DFT results

r2SCAN predicts that Pt4Cu3Hg2 in Cmmm has a net moment m per formula unit of 0.00 μB. r2SCAN+rVV10 predicts that PaFr2I6 in Fm-3m, cubic has a magnetic moment of 0.00 μB/formula unit. r2SCAN gives Hf2MnCo5B2 in P4/mbm a net magnetic moment of 5.49 μB/formula unit. HSE06 gives AlFe2La in R-3m, rhombohedral (remark: another spin order may be lower) a total magnetic moment per formula unit of 4.90 μB. r2SCAN+rVV10 gives Ru2CsP2 in P4/mmm, tetragonal a total magnetic moment per formula unit of 0.00 μB. PBEsol predicts that Cd2ZnFe3 in P4/mmm, tetragonal (remark: another spin order may be lower) has a total magnetic moment of 7.12 μB per formula unit. r2SCAN+rVV10 predicts that Ti2CO2 in C2/m, monoclinic has a total spin moment of 0.09 μB per formula unit. r2SCAN gives zinc pyrosulfate in P2_1/c, monoclinic a magnetic moment of 0.00 μB per formula unit. PBE+U predicts that BaSb2Cr2O8 in R-3, rhombohedral (remark: another spin order may be lower) has a net moment per formula unit of 6.01 μB. r2SCAN gives RuPdBa2O6 in I4/m, tetragonal a total magnetic moment of 0.00 μB/formula unit. r2SCAN+rVV10 gives AuBi3Se2 in P-3m1, trigonal a net moment of 0.00 μB/formula unit. r2SCAN+rVV10 gives InPt2Cs2 in Immm, orthorhombic a total spin moment of 0.00 μB per formula unit.